HgCd3Te4 (P-43m) / Boltzmann equation in r2SCAN+rVV10 / relative coherence contribution to the lattice thermal conductivity at 300 K (BTE, r2SCAN): 7.85 % / lattice thermal conductivity anisotropy ratio κ_max/κ_min at 300 K (BTE, r2SCAN): 1.00 / lowest directional κL at 300 K (r2SCAN, phonon BTE): 1.24 W/m-K / mean relative phonon linewidth at 300 K (BTE, r2SCAN): 4.12 % / κl,avg (300 K, phonon BTE, r2SCAN): 1.24 W/m-K